DFT (r2SCAN) run on palmierite-type Ba3V2O8 finished: unit-cell volume (hexagonal axes) = 619.3 Å³, number of atoms in the cell = 39, volume per atom = 15.88 Å³
r2SCANh run on TlPbGaBr6 (P3) finished: cell volume (Z = 1) = 292.3 Å³
OFR2 run on FeGeN2 (P6_3/mmc) finished: unit-cell volume = 81.03 Å³, number of atoms in the cell = 8
PET-MAD-S 1.6 (machine-learned potential) run on Na2CuAs (Cmcm) finished: unit cell volume = 329.5 Å³, number of atoms in the cell = 16